Calculated properties

formula; space group; functional; remark; result
epsilon-TaN; P-62m, No. 189; LDA; -; "unit cell volume (Z = 3) 65.52 Å³; volume per atom 10.92 Å³"
rhombohedral CuZnO2; R-3m, No. 166; PBEsol; -; "unit cell volume (hexagonal axes) 114.3 Å³; number of atoms in the cell 12; volume per atom 9.524 Å³"
hexagonal K3CrTe3; P6_3/mcm, No. 193; r2SCAN; -; "unit cell volume 547.8 Å³; number of atoms in the cell 14; volume per atom 39.13 Å³"
RuNiCu3Al5; P4mm; BEEF-vdW; -; unit cell volume (Z = 1) 132.7 Å³
hexagonal Lu2Mn3Co4C3; P6/mmm, No. 191; PBE; -; "unit cell volume 270.7 Å³; number of formula units Z 2"
half-Heusler ScNiSb; -; r2SCAN; -; "unit cell volume (12 atoms) 225.3 Å³; volume per atom 18.77 Å³"
cubic Mg3SnO; Pm-3m, No. 221; B1WC; -; unit cell volume (5 atoms) 80.69 Å³
trigonal RbLiTeCl6; P312, No. 149; HISS; -; "unit cell volume (9 atoms) 281.0 Å³; volume per atom 31.22 Å³"
WCo2; Fd-3m; PET-OMat-S (machine-learned potential); -; unit cell volume (Z = 8) 288.1 Å³
ZrNb2Te6; C2/m; rev-vdW-DF2; -; "unit cell volume 488.5 Å³; number of formula units Z 2"
SrAg2Bi2; P4/nmm; PBEsol; -; unit cell volume (Z = 2) 274.3 Å³
rhombohedral In16Ga15Ge2P31; R3m, No. 160; r2SCANh; -; unit cell volume (hexagonal axes, Z = 3) 4422 Å³
La3Bi; Pm-3m; r2SCAN+rVV10; -; "unit cell volume (Z = 1) 127.4 Å³; volume per atom 31.85 Å³"
hexagonal HfRhGe; P-62m, No. 189; PBEsol; -; unit cell volume (Z = 3) 144.0 Å³
rhombohedral MoSeTe; R3m, No. 160; SevenNet-0+D3(BJ) (machine-learned potential); -; unit cell volume (hexagonal axes, Z = 3) 201.4 Å³
rhombohedral MgTl2Se4; R-3m, No. 166; LDA; -; unit cell volume (hexagonal axes, 21 atoms) 566.5 Å³
cubic Pt2BeGa; Fm-3m, No. 225; r2SCAN; -; "unit cell volume 212.3 Å³; number of atoms in the cell 16"
tetragonal InGaAl2Sb4; P-4m2, No. 115; PET-MAD-S 1.6 (machine-learned potential); -; "unit cell volume 245.4 Å³; number of formula units Z 1; volume per atom 30.68 Å³"
rhombohedral BaCa(CO3)2; R-3c, No. 167; r2SCAN; -; "unit cell volume (hexagonal axes) 850.8 Å³; number of atoms in the cell 60"
orthorhombic NbWRu2Rh2; Imm2, No. 44; HSEsol; -; unit cell volume (12 atoms) 176.1 Å³
orthorhombic PdCu5; Cmmm, No. 65; PET-OMat-S (machine-learned potential); -; unit cell volume (12 atoms) 149.4 Å³
tetragonal Cs2SbCl6; I4_1/amd, No. 141; MACE-MPA-0 (machine-learned potential); -; "unit cell volume 2635 Å³; number of formula units Z 8; volume per atom 36.60 Å³"
L12 Pt3Fe; -; r2SCAN; not the ground state; "unit cell volume 58.90 Å³; number of formula units Z 1"
monoclinic In3GaAl3N7; Cm, No. 8; r2SCAN; -; unit cell volume (Z = 2) 352.5 Å³
Ti3Al; P63/mmc; PET-OMat-S (machine-learned potential); -; unit cell volume (Z = 2) 133.9 Å³
hexagonal CsZnSb; P-6m2, No. 187; r2SCAN+rVV10; -; "unit cell volume 106.6 Å³; number of atoms in the cell 3"
rhombohedral ordered Sn0.1Si0.4Ge0.5; R3m, No. 160; PBE; -; "unit cell volume (hexagonal axes) 703.6 Å³; number of atoms in the cell 30"
CdIn2Se2S2; P-42m; r2SCAN+rVV10; -; "unit cell volume 375.5 Å³; number of formula units Z 2; volume per atom 26.82 Å³"
LiSn; P2/m; PBE; -; "unit cell volume 125.3 Å³; number of atoms in the cell 6"
orthorhombic YCo6; Pnnm, No. 58; r2SCAN; -; unit cell volume (14 atoms) 188.2 Å³
tetragonal Ag3AsS4; I-42m, No. 121; r2SCAN+D3(BJ)-ATM; -; unit cell volume (Z = 2) 358.8 Å³
tetragonal SrAu9Zn2; I4_1/amd, No. 141; r2SCAN; -; unit cell volume (Z = 4) 908.2 Å³